[r²SCAN] rhombohedral Ag6PF12 (R-3, No. 148): vibrational entropy S_vib at T = 50 K = 144 J/(mol K), vibrational entropy S_vib at T = 100 K = 293 J/(mol K), vibrational entropy S_vib at T = 200 K = 509 J/(mol K), vibrational entropy S_vib at T = 298 K = 661 J/(mol K), vibrational entropy S_vib at T = 600 K = 963 J/(mol K), vibrational entropy S_vib at T = 1000 K = 1199 J/(mol K)
[r²SCAN] orthorhombic SnGa4O7 (Pmn21, No. 31): vibrational entropy S_vib at T = 50 K = 25 J/(mol K), vibrational entropy S_vib at T = 100 K = 78 J/(mol K), vibrational entropy S_vib at T = 200 K = 179 J/(mol K), vibrational entropy S_vib at T = 298 K = 260 J/(mol K), vibrational entropy S_vib at T = 600 K = 437 J/(mol K), vibrational entropy S_vib at T = 1000 K = 582 J/(mol K)
[r²SCAN] MgSeO3 (Pnma): vibrational entropy S_vib at T = 50 K = 3.5 J/(mol K), vibrational entropy S_vib at T = 100 K = 17.5 J/(mol K), vibrational entropy S_vib at T = 200 K = 55.0 J/(mol K), vibrational entropy S_vib at T = 298 K = 88.5 J/(mol K), vibrational entropy S_vib at T = 600 K = 162.5 J/(mol K), vibrational entropy S_vib at T = 1000 K = 223.0 J/(mol K)
[r²SCAN] orthorhombic GaCuSeS (I212121, No. 24): vibrational entropy S_vib at T = 50 K = 15.2 J/(mol K), vibrational entropy S_vib at T = 100 K = 45.2 J/(mol K), vibrational entropy S_vib at T = 200 K = 95.6 J/(mol K), vibrational entropy S_vib at T = 298 K = 130.8 J/(mol K), vibrational entropy S_vib at T = 600 K = 197.6 J/(mol K), vibrational entropy S_vib at T = 1000 K = 248.0 J/(mol K)
[r2SCAN+rVV10] monoclinic NH4NaPO3F·H2O (Pc, No. 7): vibrational entropy S_vib at T = 50 K = 17 J/(mol K), vibrational entropy S_vib at T = 100 K = 57 J/(mol K), vibrational entropy S_vib at T = 200 K = 134 J/(mol K), vibrational entropy S_vib at T = 298 K = 199 J/(mol K), vibrational entropy S_vib at T = 600 K = 346 J/(mol K), vibrational entropy S_vib at T = 1000 K = 480 J/(mol K)
[r2SCAN+rVV10] monoclinic SnPt2Se6 (C2/m, No. 12): vibrational entropy S_vib at T = 50 K = 34.2 J/(mol K), vibrational entropy S_vib at T = 100 K = 106.2 J/(mol K), vibrational entropy S_vib at T = 200 K = 228.6 J/(mol K), vibrational entropy S_vib at T = 298 K = 311.4 J/(mol K), vibrational entropy S_vib at T = 600 K = 463.5 J/(mol K), vibrational entropy S_vib at T = 1000 K = 576.9 J/(mol K)
[r2SCAN+rVV10] Sr4SbPO (I4mm): vibrational entropy S_vib at T = 50 K = 39.9 J/(mol K), vibrational entropy S_vib at T = 100 K = 106.4 J/(mol K), vibrational entropy S_vib at T = 200 K = 203.0 J/(mol K), vibrational entropy S_vib at T = 298 K = 266.7 J/(mol K), vibrational entropy S_vib at T = 600 K = 385.0 J/(mol K), vibrational entropy S_vib at T = 1000 K = 473.2 J/(mol K)
[r²SCAN] C15 Mo2Hf: vibrational entropy S_vib at T = 50 K = 7.8 J/(mol K), vibrational entropy S_vib at T = 100 K = 30.9 J/(mol K), vibrational entropy S_vib at T = 200 K = 70.8 J/(mol K), vibrational entropy S_vib at T = 298 K = 98.1 J/(mol K), vibrational entropy S_vib at T = 600 K = 148.8 J/(mol K), vibrational entropy S_vib at T = 1000 K = 186.6 J/(mol K)
[r2SCAN+rVV10] monoclinic Al3AsTe3 (Cm, No. 8): vibrational entropy S_vib at T = 50 K = 37.1 J/(mol K), vibrational entropy S_vib at T = 100 K = 92.4 J/(mol K), vibrational entropy S_vib at T = 200 K = 178.5 J/(mol K), vibrational entropy S_vib at T = 298 K = 240.1 J/(mol K), vibrational entropy S_vib at T = 600 K = 356.3 J/(mol K), vibrational entropy S_vib at T = 1000 K = 443.8 J/(mol K)
[r²SCAN] monoclinic FeNa3S3 (P21/c, No. 14): vibrational entropy S_vib at T = 50 K = 23.1 J/(mol K), vibrational entropy S_vib at T = 100 K = 76.3 J/(mol K), vibrational entropy S_vib at T = 200 K = 165.2 J/(mol K), vibrational entropy S_vib at T = 298 K = 227.5 J/(mol K), vibrational entropy S_vib at T = 600 K = 344.4 J/(mol K), vibrational entropy S_vib at T = 1000 K = 432.6 J/(mol K)
[r2SCAN+rVV10] monoclinic LaKGeS4 (P21, No. 4): vibrational entropy S_vib at T = 50 K = 30.8 J/(mol K), vibrational entropy S_vib at T = 100 K = 85.4 J/(mol K), vibrational entropy S_vib at T = 200 K = 172.9 J/(mol K), vibrational entropy S_vib at T = 298 K = 233.8 J/(mol K), vibrational entropy S_vib at T = 600 K = 350.0 J/(mol K), vibrational entropy S_vib at T = 1000 K = 438.2 J/(mol K)
[r²SCAN] α-B2O3 (P3121): vibrational entropy S_vib at T = 50 K = 2.0 J/(mol K), vibrational entropy S_vib at T = 100 K = 11.5 J/(mol K), vibrational entropy S_vib at T = 200 K = 33.5 J/(mol K), vibrational entropy S_vib at T = 298 K = 54.5 J/(mol K), vibrational entropy S_vib at T = 600 K = 109.0 J/(mol K), vibrational entropy S_vib at T = 1000 K = 162.0 J/(mol K); vs observed: standard entropy 54 J/(mol K) (hexagonal, 298 K)